DFT results

YCuW₂O₈ (space group P2/c) by r2SCAN -> K0 102 GPa